Simulation summary

- NbWAl6 in Cmmm: HSE06 calculated bandgap 0.00 eV
- Na2HgSnSe2S2 in C2: DD-RSH-CAM calculated bandgap 2.90 eV